Calculated properties

PET-OMat-S (machine-learned potential) predicts that simple cubic elemental silicon has a volume of the unit cell of 16.14 Å³, a number of atoms in the cell of 1 and a volume per atom of 16.14 Å³. Stillinger-Weber (force field) predicts that ZnCd₅S₂Te₄ (P3m1, #156) has a volume of the unit cell of 357.5 Å³, a number of atoms in the cell of 12 and a volume per atom of 29.79 Å³. r²SCAN+rVV10 gives YBi₂SbTe₆ (P2₁/m, #11) a volume of the unit cell (Z = 2) of 653.0 Å³ and a volume per atom of 32.65 Å³. SevenNet-l3i5 (machine-learned potential) predicts that Cd₄ZnS₅ (I4̄m2, #119) has a volume of the unit cell of 497.8 Å³, a number of formula units Z of 2 and a volume per atom of 24.89 Å³. DFT (r2SCAN) gives LaPdSn₂ (Cmcm, #63) a volume of the unit cell (Z = 4) of 406.4 Å³. hybrid DFT (HSE06) gives NaAgPtF₆ (P312, #149) a volume of the unit cell (9 atoms) of 142.4 Å³. r²SCAN+rVV10 gives W₄ReMo₃Sn₄ (Amm2, #38) a volume of the unit cell of 441.0 Å³, a number of atoms in the cell of 24 and a volume per atom of 18.37 Å³. DFT (PBEsol) predicts that Sc₃Te₄ (I4̄3d, #220) has a volume of the unit cell of 692.5 Å³ and a number of formula units Z of 4. DFT (r2SCAN) predicts that FeCo₂Pt₃ (Cmmm, #65) has a volume of the unit cell (12 atoms) of 163.1 Å³. DFT (r2SCAN) gives Sc₂ZrAl (I4/mmm, #139) a volume of the unit cell (8 atoms) of 171.4 Å³. hybrid DFT (HSE06) predicts that CoPd₂PtSe₆ (R3̄, #148) has a volume of the unit cell (hexagonal axes, Z = 3) of 581.8 Å³ and a volume per atom of 19.39 Å³. DFT (r2SCAN) gives Rb₃Np₂O₅F₂ (I4/mmm, #139) a volume of the unit cell (24 atoms) of 438.5 Å³. DFT (PBEsol) gives TaTi₂C₂Si (P3m1, #156) a volume of the unit cell of 144.4 Å³ and a number of atoms in the cell of 12. DFT (r2SCAN) predicts that Sc₆Si₂TeSe₃ (C2/m, #12) has a volume of the unit cell (24 atoms) of 514.3 Å³. r²SCAN+D3(BJ) gives Nb₃WO₈ (R3m, #160) a volume of the unit cell (hexagonal axes, 36 atoms) of 433.5 Å³. DFT (PBEsol) predicts that FeMn₂Pt₂Ni₄ (Immm, #71) (remark: not the ground state) has a volume of the unit cell (Z = 2) of 214.6 Å³. DFT (r2SCAN) predicts that D022 tantalum trialuminide (I4/mmm, #139) has a volume of the unit cell of 125.1 Å³ and a number of formula units Z of 2. DFT (PBEsol) gives AlIn3NSb3 (R3m) a volume of the unit cell (hexagonal axes, Z = 3) of 648.2 Å³ and a volume per atom of 27.01 Å³. PBE+D3(BJ) gives rhombohedral molybdenum(IV) sulfide a volume of the unit cell (hexagonal axes, Z = 3) of 154.5 Å³. SevenNet-0+D3(BJ) (machine-learned potential) gives GaLuO₃ (C2/m, #12) a volume of the unit cell of 258.3 Å³ and a number of formula units Z of 4. r²SCAN+U gives Ca₆VMo₅O₂₄ (P1̄, #2) a volume of the unit cell (72 atoms) of 928.8 Å³. DFT (PBE) gives FeSi-type ruthenium monosilicide a volume of the unit cell of 106.3 Å³ and a number of atoms in the cell of 8. DFT (PBE) predicts that Mg₄Rh₇P₆ (Im3̄m, #229) has a volume of the unit cell (Z = 2) of 492.7 Å³ and a volume per atom of 14.49 Å³. r²SCAN+SOC predicts that half-Heusler ZrRuSb has a volume of the unit cell (Z = 4) of 251.8 Å³ and a volume per atom of 20.98 Å³.